Within r2SCAN meta-GGA, NaMn2AsSe (I4mm) is found to have a volume of the conventional unit cell of 227.2 Å³ and a number of formula units Z of 2.
Within DFT (PBEsol), HfAuGa (F4̄3m, cubic) is found to have a volume of the conventional unit cell (12 atoms) of 236.2 Å³.
Within r²SCAN+D3(BJ)-ATM, Ga₂Al₂B₃As₇ (I4̄m2, tetragonal) is found to have a volume of the conventional unit cell (28 atoms) of 517.9 Å³ and a volume per atom of 18.50 Å³.
Within r2SCAN meta-GGA, HfZr3Ag8 (Immm) is found to have a volume of the conventional unit cell (24 atoms) of 449.4 Å³ and a volume per atom of 18.73 Å³.